| Crystal | Space group | Case | experiment | Theory | Result |
|---|---|---|---|---|---|
| rutile SnO2 | - | ε_[110] = -3%, uniaxial | unstrained SnO2 (tetragonal, P42/mnm): refractive index = 1.997 (293 K) | HSE06+BSE | n(589 nm) with excitonic effects 2.062 |
| LaRu2Ge2 | I4/mmm | - | - | r2SCAN meta-GGA | resistivity ρ_a at T = 300 K 31 μΩ·cm; resistivity parallel to c at 300 K 11 μΩ·cm |